Computed values

BaCuScTe3 (space group Cmcm), electrons by HSE06+SOC -> Seebeck coefficient (1e+18 cm⁻³ doping, 600 K) -502 uV/K, Seebeck coefficient (1e+19 cm⁻³ doping, 600 K) -316 uV/K, Seebeck coefficient (1e+20 cm⁻³ doping, 600 K) -139 uV/K, Seebeck coefficient (1e+21 cm⁻³ doping, 600 K) -44 uV/K
orthorhombic Pt7Sc4Si2 (space group Pbam, No. 55) by DFT-r2SCAN -> incompressibility 178 GPa
rhombohedral KO2Y (space group R-3m, No. 166) by DFT-r2SCAN -> electric field gradient V_zz at K -4.04 ×10²¹ V/m², η_Q(K) 0.00, magnitude of the K quadrupole coupling constant 5.88 MHz, highest-frequency K NQR line 2.94 MHz, electric field gradient V_zz at Y 8.38 ×10²¹ V/m², η_Q(Y) 0.00
SrCaMgGa (space group F-43m) by DFT-r2SCAN -> absorptive part of the interband relative permittivity at 0.5 eV 61, absorptive part of the interband relative permittivity at 0.75 eV 29, absorptive part of the interband relative permittivity at 1 eV 24, absorptive part of the interband relative permittivity at 1.25 eV 18, absorptive part of the interband relative permittivity at 1.5 eV 17, absorptive part of the interband relative permittivity at 2 eV 18
alpha-Al2O3, Mg(Al)-V(Al) associate by DFT-HSE06 (remark: Mg_Al–v_Al can rearrange into a lower defect) -> (2-/-) thermodynamic transition level above the valence band edge 1.81 eV, (2-/-) thermodynamic transition level below the conduction band edge 6.30 eV, (3-/2-) thermodynamic transition level above the valence band edge 1.87 eV, (3-/2-) thermodynamic transition level below the conduction band edge 6.23 eV
monoclinic Cl4CsI (space group C2/c, No. 15) by r2SCAN+rVV10 shifted to the HSE06 gap -> refractive index (589 nm, 12° from c) 1.96, real part of the refractive index for E ∥ b at 589 nm 2.06, index of refraction at 589 nm along a principal axis tilted 19° from a 2.31
rhombohedral Ba3O9Sc4 (space group R-3m, No. 166), Cl(O), site 18h at 0.16 0.84 0.78 by r2SCAN with HSE06 band edges (remark: further charges may be stable) -> (0/+) thermodynamic transition level above the valence band edge 4.21 eV, (0/+) thermodynamic transition level below the conduction band edge 0.75 eV
AlB2-type B2Nb by DFT-PBEsol -> ω_log 33.0 meV, intrinsic London penetration depth 30 nm, clean-limit coherence length 80 nm, Fermi-surface variation of the superconducting energy gap Δ 50 %, electron–phonon coupling constant times mean square phonon energy 1462 meV²
amorphous Al58Si28Ca14 oxide by r2SCAN+rVV10 (remark: a learned potential made the glass) -> high-frequency relative permittivity (ε_∞) 2.63, relative permittivity ε_r (static) 7.60
monoclinic Na3S6Sb2Sc (space group C2/m, No. 12) by DFT-r2SCAN -> electron DOS mass m_de 1.4 m₀, effective conduction band density of states (300 K) 4.2e+19 cm^-3, CB1–CB2 separation 0.59 eV, m_h 0.50 m₀, m_dh* 0.97 m₀, effective density of states for holes at T = 300 K 2.4e+19 cm^-3
Ti2FeCoSb2 (space group P-4m2) by DFT-r2SCAN -> 11 component of the elastic stiffness tensor in Voigt notation 226 GPa, 12 component of the elastic stiffness tensor in Voigt notation 88.2 GPa, 13 component of the elastic stiffness tensor in Voigt notation 75.2 GPa, 33 component of the elastic stiffness tensor in Voigt notation 232 GPa, 44 component of the elastic stiffness tensor in Voigt notation 70.2 GPa, 66 component of the elastic stiffness tensor in Voigt notation 83.3 GPa
TlBa3IrO6 (space group R-3c) by r2SCAN shifted to the HSE06 gap -> long-wavelength refractive index 2.65, electronic part of the relative permittivity (ε_el) 7.01, long-wavelength Δn 1.040, birefringence Δn at 589 nm 0.175, lowest photon energy with direct absorption coefficient α_dir ≥ 1 μm⁻¹ 1.48 eV, theoretical optical absorption onset relative to E_g 0.19 eV
tetragonal ordered In2.5Ga0.5S4 (space group I-4, No. 82), at 4 GPa by DFT-HSE06 -> V/N 21 Å³/atom
KLi9Ba17Sc9Ge12Si6 (space group Pmm2) by r2SCAN+rVV10 -> V/N 28 Å³/atom
rhombohedral Co2Se3Si3 (space group R-3, No. 148) by DFT-HSE06 -> theoretical bandgap energy 1.3 eV
orthorhombic MgSe (space group Pmmn, No. 59) by r2SCAN+rVV10 -> energy above the hull (EAH) 100 meV atom⁻¹, cohesive energy E_c 3.63 eV per atom, calculated density 3.09 g/cm³ [experiment: MgSe (phase not stated): cohesive energy = 662 kJ/mol (heats of formation); MgSe (rock salt, Fm-3m): density = 4.21 g/cm³]
rhombohedral CuTe4YZn2 (space group R3m, No. 160) by r2SCAN+rVV10 -> calculated density 5.90 g/cm³, decomposition energy ΔE_d (compound minus competing phases) 21 meV atom⁻¹, cohesive energy E_c 3.52 eV per atom
rhombohedral AlB6BiO18Sr6 (space group R-3, No. 148) by GW (G0W0@r2SCAN) -> theoretical bandgap energy 6.8 eV
hexagonal Ba4Nd4O15PtZn3 (space group P6_3mc, No. 186) by DFT-HSE06 (remark: 4f levels left out) -> theoretical smallest valence-to-conduction band separation at the same k-point 4.30 eV
tetragonal AgAlHg2Te4 (space group I-4, No. 82), temperature: 300, bands: hse06, carriers: electrons, doping: 19 by strained cells' stresses (r2SCAN) -> longitudinal elastic constant supplied to AMSET 64 GPa
tetragonal Ca2HfS4 (space group I4/mmm, No. 139) by PBE0 -> theoretical direct band gap 2.016 eV
NpBrClF (space group R3m), 237Np Mössbauer spectrum by r2SCAN+rVV10 -> isomeric shift of Np referred to NpAl2 35 mm/s
hexagonal AuMg3 (space group P6_3cm, No. 185) by DFT-r2SCAN -> ε_1 at 633 nm -15, imaginary part of the dielectric constant at a wavelength of 633 nm 23
K2PuO2Cl4 (space group C2/m) by r2SCAN+U -> energy above the hull (EAH) 0.0 meV atom⁻¹, calculated density 3.61 g/cm³
Y6Sn2BiTe3 (space group C2/m) by r2SCAN+rVV10 -> ε_1 at 633 nm 6.7, imaginary part of the dielectric constant at a wavelength of 633 nm 11
monoclinic CsLaO8S2 (space group P2_1/c, No. 14), (10-1) surface, terminated by Cs (out of CsLaO) over O, O, O, S, LaO (out of CsLaO) and 2 O by DFT-r2SCAN -> surface energy γ 0.3 J m-2
LiFeI4 (space group P-42c) by r2SCAN+U+rVV10 -> electric field gradient V_zz at Li 0.00 ×10²¹ V/m², electric field gradient V_zz at Fe 0.83 ×10²¹ V/m², η_Q(Fe) 0.94, electric field gradient V_zz at I 31.9 ×10²¹ V/m², η_Q(I) 0.24, magnitude of the I quadrupole coupling constant 530 MHz
orthorhombic platinum silicide (100) on top of tungsten(111) [Pm-3n] by r2SCAN+rVV10 -> ideal work of separation 5.48 J m-2, shortest distance across the interface 2.44 angstrom, work function difference (film minus the substrate) 0.78 eV
tetragonal Fe2IrTa (space group P4/mmm, No. 123), iridium-193 Mössbauer spectra by DFT-r2SCAN -> chemical isomer shift of Ir relative to iridium metal 1.35 mm/s
matlockite-type BiClO, at 300 K by r2SCAN+rVV10 -> 100 × F_cubic/F_harmonic at classical thermal displacements 14, % of heat-carrying phonon scattering from 4ph processes 9, tunnelling contribution as a percentage of thermal conductivity 4
cubic trichromium silicide (100) on top of tetragonal Ta3B2(100) by r2SCAN+rVV10 -> ideal work of separation 5.28 J m-2, shortest distance across the interface 2.02 angstrom, work function difference (film minus the substrate) -0.55 eV
B2 MgSc (space group Pm-3m) by TPSS -> density of electronic states g(E) within roughly 0.4 eV on either side of the Fermi level 1.096 states/eV per atom